Calculated properties

Ga6Al2As5Sb3 (space group R3m, no. 160) by PET-OMAD-S (machine-learned potential) → unit-cell volume (hexagonal axes) 1200 Å³, number of formula units Z 3, volume per atom 25.01 Å³
K2Co3SnF12 (space group R-3m, no. 166) by PBE+U → conventional cell volume (hexagonal axes) 918.0 Å³, number of formula units Z 3, volume per atom 17.00 Å³
potarite (PdHg) (space group P4/mmm) by r2SCAN → volume of the conventional unit cell (Z = 1) 35.31 Å³, volume per atom 17.66 Å³
In2GaSb3 (space group I-4m2, no. 119) by PBEsol → cell volume 391.3 Å³, number of formula units Z 2, volume per atom 32.61 Å³
Tl-2212 (Tl2Ba2CaCu2O8) by r2SCAN → cell volume V 443.4 Å³, number of formula units Z 2
HfAs2 (space group Pnma) by r2SCAN → cell volume V (Z = 4) 225.6 Å³, volume per atom 18.80 Å³
LiAgZnSiSe4 (space group I-4) by HISS+SOC → conventional cell volume (Z = 2) 370.5 Å³
In5Bi2Te (space group Fmm2, no. 42) by r2SCAN → conventional cell volume 950.4 Å³, number of formula units Z 4, volume per atom 29.70 Å³
KRbNaInF6 (space group F-43m, no. 216) by PBEsol+D3(BJ)-ATM → volume of the conventional unit cell (Z = 4) 624.7 Å³, volume per atom 15.62 Å³
CaPbTe2 (space group R-3m) by PET-OMat-S (machine-learned potential) → unit cell volume (hexagonal axes) 412.5 Å³, number of formula units Z 3
ilmenite AgBiO3 by optB88-vdW → unit cell volume (hexagonal axes) 456.3 Å³, number of formula units Z 6
ordered As0.5P1.5Ga0.5Al0.5 (space group P3m1, no. 156) by GFN1-xTB (tight binding) → volume of the conventional unit cell 136.8 Å³, number of atoms in the cell 6
GdRh4B4 (space group P42/nmc, no. 137) by r2SCAN → volume of the unit cell (18 atoms) 210.6 Å³
NiPdSi2 (space group Pmc21) by PET-OMat-S (machine-learned potential) → cell volume (8 atoms) 108.3 Å³
RbBr3 (space group Cmc21, no. 36) by r2SCAN+rVV10 → cell volume V (Z = 4) 574.7 Å³
CaAg2In (space group Fm-3m, no. 225) by TPSS → unit cell volume 342.2 Å³, number of formula units Z 4, volume per atom 21.39 Å³
AlMoN2 (space group P-3m1) by PBEsol → unit cell volume 36.38 Å³, number of formula units Z 1
HfAuAg (space group I4mm, no. 107) by vdW-DF → conventional cell volume 117.5 Å³, number of atoms in the cell 6
cubic RbBH4 (space group F-43m, no. 216) by PBEsol → cell volume V (Z = 4) 321.6 Å³, volume per atom 13.40 Å³
Na4TlCl5 (space group Cmcm, no. 63) by r2SCAN+rVV10 → volume of the conventional unit cell (Z = 4) 942.0 Å³
LaCo2B2 (space group I4/mmm, no. 139) by r2SCAN → unit cell volume (Z = 2) 131.9 Å³
4H-Au by MACE-MPA-0 (machine-learned potential) → unit cell volume (4 atoms) 72.35 Å³
CuPt (space group Pmma, no. 51) by HSE06 → unit cell volume 54.41 Å³, number of atoms in the cell 4, volume per atom 13.60 Å³
Ti2NbRu3 (space group P4/mmm, no. 123) by PET-OMAD-S (machine-learned potential) → unit cell volume (6 atoms) 87.29 Å³
β-quartz SiO2 by PBE → unit-cell volume 126.2 Å³, number of formula units Z 3, volume per atom 14.02 Å³
AgAu5In2 (space group C2, no. 5) by MACE-MPA-0 (machine-learned potential) → cell volume V 606.7 Å³, number of atoms in the cell 32
L10 NiFe (space group P4/mmm) by PBEsol → cell volume (Z = 1) 21.71 Å³
Li8PoTe3 (space group Pm-3m) by PET-MAD-S 1.6 (machine-learned potential) → unit cell volume (Z = 1) 281.0 Å³
Hg4ZnSe2Te3 (space group R3m) by PET-OMat-S (machine-learned potential) → cell volume V (hexagonal axes) 989.7 Å³, number of formula units Z 3
ordered Mg0.75Cd0.25O (space group R-3m, no. 166) by PBEsol+D3(BJ)+U → volume of the conventional unit cell (hexagonal axes) 239.9 Å³, number of atoms in the cell 24
HfSe (space group P-6m2) by LAK → unit cell volume (2 atoms) 39.62 Å³
beta-SrCN2 by r2SCAN → volume of the unit cell (hexagonal axes) 206.3 Å³, number of atoms in the cell 12